DFT results

manganese aluminum germanide (MnAlGe) (space group No. 59), spins up-up-down-down by PBEsol → lattice constant a 3.894 Å, lattice constant b 3.846 Å, lattice constant c 5.807 Å, density 5.902 g/cm³, mean distance to the nearest neighbour 2.502 Å [experiment: MnAlGe (tetragonal, P4/nmm): density 5.65 g/cm³]